DFT results

K2Fe4O7 in P-31m, #162
functional: r2SCAN+U, quasi-harmonic to first order, at constant pressure
isobaric heat capacity Cp at 300 K from r2SCAN with a Hubbard U correction: 264 J/(mol K)

SrMnCl4 in I41/a
functional: r2SCAN+U, quasi-harmonic to first order, at constant pressure
isobaric heat capacity Cp at 300 K from r2SCAN with a Hubbard U correction: 144.6 J/(mol K)

AlCr(BO3)2 in R-3
functional: r2SCAN+U, quasi-harmonic to first order, at constant pressure
isobaric heat capacity Cp at 300 K from r2SCAN with a Hubbard U correction: 144 J/(mol K)

NiMo2O7 in R-3, #148
functional: r2SCAN+U, quasi-harmonic to first order, at constant pressure
isobaric heat capacity Cp at 300 K from r2SCAN with a Hubbard U correction: 185 J/(mol K)